{"formula": "ScRh/CdS(10-10) Schottky contact", "xc": "r2SCAN with HSE06 band edges", "remark": "this method failed its lab check", "n-SBH [eV]": 0.03, "p-SBH [eV]": 2.14}
{"formula": "AuMgLaGe2", "sg": "I-4m2", "xc": "DFT (r2SCAN)", "volume per atom [Å³ per atom]": 21}
{"formula": "ZnCu2SiTe2S2", "sg": "C2", "case": "(100) slab, a half-occupied layer of Cu termination above Te", "xc": "DFT (r2SCAN)", "surface energy γ [J/m^2]": 0.4}
{"formula": "RhSi/BeTe(001) Schottky contact", "xc": "DFT (r2SCAN)", "interfacial energy per unit area (γ_int) [J/m^2]": 1.54}
{"formula": "Y3Ni4Ge4", "sg": "Immm", "xc": "DFT (r2SCAN)", "absorption cross section per unit volume of a small sphere in water from 400 to 700 nm [μm²/μm³]": 13, "absorption cross section per unit volume of a small sphere in water from 700 to 1350 nm [μm²/μm³]": 5.4}
{"formula": "Bi2AuK3", "sg": "C2/c", "xc": "r2SCAN+rVV10", "6p orbital population per Bi atom (occupied states)": 4.0, "mean energy of the filled bismuth 6p states measured from the valence band edge [eV]": -1.76}
{"formula": "Sn2BaTe3", "sg": "P-3m1", "case": "P3m1 order with 33% unlike pairs", "xc": "vdW-DF3-opt1", "remark": "doubtful: it includes the strain energy of another functional's geometry", "enthalpy of formation [eV atom⁻¹]": -0.8}
{"formula": "Pt3YSi", "sg": "I4mm", "xc": "DFT (r2SCAN)", "Re(ε) at 633 nm": -2.0, "imaginary part of the dielectric constant at a wavelength of 633 nm": 20}
{"formula": "Bi2Ca2Ba", "sg": "P-3m1", "xc": "r2SCAN+rVV10 and r2SCAN", "Frohlich constant for electrons": 1.16, "electron-polaron binding energy E_b [meV]": 19, "polaron-renormalized electron effective mass [m_0]": 0.66, "hole Fröhlich coupling constant": 1.34, "hole polaron binding energy [meV]": 22, "effective LO phonon energy ħω_LO [meV]": 16}
{"formula": "CaTi2O(PO4)2", "sg": "Pnma", "xc": "r2SCAN+U", "effective DOS N_v (T = 300 K) [cm⁻³]": 3.5e+20, "separation of the two highest valence bands in the VBM spin channel [eV]": 0.00}
{"formula": "Ba2OSe", "sg": "Pmn21", "case": "interstitial H", "xc": "hybrid DFT (HSE06)", "(1+/1-) transition level above the valence band [eV]": 2.17, "(1+/1-) transition level below the conduction band [eV]": 0.73}
{"formula": "SrCa8Sb6", "sg": "R-3", "case": "electrons", "xc": "HSE06 with spin–orbit coupling", "S (300 K, doping 1e+18 cm⁻³) [uV/K]": -531, "S (300 K, doping 1e+19 cm⁻³) [uV/K]": -335, "S (300 K, doping 1e+20 cm⁻³) [uV/K]": -161, "S (300 K, doping 1e+21 cm⁻³) [uV/K]": -44}